First-principles data

Calculations on GdCo3ZnB (P6/mmm) with DFT-PBEsol yield an average current spin polarisation with electron–phonon scattering alone of -69 %, a highest spin polarisation of the phonon-limited conductivity along any direction of 75 %, a magnitude of the mean phonon-limited current spin polarization of 69 % and an electrical resistivity due to phonon scattering at 300 K along the least resistive direction of 8.81 uOhm cm.